First-principles data

Task: estimate the r2SCAN result for Fe₂Dy₃Si₃ (space group Cmcm, orthorhombic).
Answer: energy above hull (E_hull) 34 meV per atom, density of states at the Fermi level 0.60 per eV per atom, bare linear specific-heat coefficient γb 11.28 mJ/(mol K²), mass density 7.59 g/cm3 and total moment (4f moments not included) 0.00 μB per formula unit

Task: estimate the r2SCAN result for ZnCu₄Zr (space group F4̄3m, cubic).
Answer: energy above hull (E_hull) 0.0 meV per atom, energy of cohesion 3.97 eV atom⁻¹, density of states at the Fermi level 0.18 per eV per atom, bare linear specific-heat coefficient γb 2.52 mJ/(mol K²) and mass density 8.39 g/cm3